First-principles data

When CaYAlO4 (I4mm) is calculated with r²SCAN, the number of electrons in occupied 4d states per Y atom is 1.2, the centroid of the occupied Y 4d PDOS (E_VBM = 0) is -2.49 eV, the number of electrons in occupied 3p states per Al atom is 0.7, the centroid of the occupied Al 3p PDOS (E_VBM = 0) is -3.94 eV, the number of electrons in occupied 2p states per O atom is 5.2 and the centroid of the occupied O 2p PDOS (E_VBM = 0) is -2.13 eV.

When potassium bismuth tungstate (C2/c) is calculated with r²SCAN, the number of electrons in occupied 5d states per W atom is 3.1, the centroid of the occupied W 5d PDOS (E_VBM = 0) is -4.55 eV, the number of electrons in occupied 2p states per O atom is 4.9 and the centroid of the occupied O 2p PDOS (E_VBM = 0) is -2.89 eV.